Calculated properties

| Crystal | Symmetry | Functional | Remark | Net moment per formula unit [μB] |
|---|---|---|---|---|
| Fe2MgO3 | C2/m, No. 12 | optB88-vdW | not the ground state | 0.00 |
| MnCs2O2 | Ibam, No. 72 | r²SCAN | - | 0.00 |
| BiYO2Br2 | P2_1/m, No. 11 | r²SCAN | - | 0.00 |
| CsNiWCl6 | P312 | r²SCAN+U+rVV10 | the magnetic order is undecided | 1.00 |
| D03 GaFe3 | Fm-3m, No. 225 | MS2 | - | 6.57 |
| CoCuSe2 | P-4m2, No. 115 | optB88-vdW | not the ground state | 2.18 |
| AgBaP3 | P2_12_12_1, No. 19 | r²SCAN | - | 0.00 |
| barium diselenide (BaSe2) | I4/mcm, No. 140 | r²SCAN+rVV10 | - | 0.00 |
| PtFe7 | Im-3m, No. 229 | WC | - | 18.73 |
| Co2Ni2Cu3 | R-3m | PBEsol | another spin order may be lower | 4.37 |
| Mn8ZrHf3 | P3m1, No. 156 | PBEsol | another spin order may be lower | 3.13 |
| VNb3Ti2N6 | Cm, No. 8 | r²SCAN | another spin order may be lower | 1.16 |
| NiV | Pm-3m, No. 221 | HSE12 | another spin order may be lower | 3.0 |
| Cu4ZrTe4 | I-42m | r²SCAN | - | 0.00 |
| FeAgFr2F6 | Fm-3m, No. 225 | r²SCAN+U | - | 0.00 |
| NdGeBi | Cmcm, No. 63 | HSE06 | another spin order may be lower | 3.05 |
| magnesium metasilicate (MgSiO3) | Cmme, No. 67 | r²SCAN | - | 0.00 |
| Rh3CaTe6 | P-31m, No. 162 | r²SCAN | - | 0.00 |
| CoPd2Sb | Fm-3m, No. 225 | PBEsol | the magnetic order is undecided | 1.63 |
| BiRhMg | Pnma, No. 62 | r²SCAN | - | 0.00 |
| Ti12N13 | P-3m1, No. 164 | r²SCAN+rVV10 | - | 0.00 |
| CoZn2CaTe4 | P3m1, No. 156 | r²SCAN | the magnetic order is undecided | 1.86 |
| Cr5MnSi2 | P-4m2 | r²SCAN | - | 0.59 |
| Fe3PtNi2 | Pmma | rSCAN | another spin order may be lower | 10.35 |
| AlSCl | Pnma, No. 62 | r²SCAN+rVV10 | - | 0.00 |
| VPdAgO4 | Fdd2, No. 43 | r²SCAN+U | - | 0.00 |
| Ga4Ti3Hf2 | P2_1/c, No. 14 | r²SCAN | the magnetic order is undecided | 0.00 |
| CaTiTaP3O12 | R3c, No. 161 | r²SCAN+U | - | 0.00 |
| Cu2GaAlO4 | P-3m1 | HSE06 | - | 0.00 |
| LiBiCuSbS4 | Pmn21 | r²SCAN+D4 | - | 0.00 |
| SnBiVTe4 | R3m | rev-vdW-DF2 | another spin order may be lower | 2.11 |
| YbP | Fm-3m | SCAN | in its own antiferromagnetic order | 0.00 |